Simulation summary

Na2Bi2Al3F17 (space group P-1), no spin
functional: r2SCAN+rVV10
bulk elastic modulus: 58 GPa

LuCo3Be2 (space group P6/mmm)
functional: PBE
maximum on-site magnetic moment: 0.86 Bohr magnetons
magnetisation μ0M: 0.36 T
Fermi-level spin polarization magnitude: 69 %
energy by which FM order is favored over the best competing order: 9 meV per magnetic atom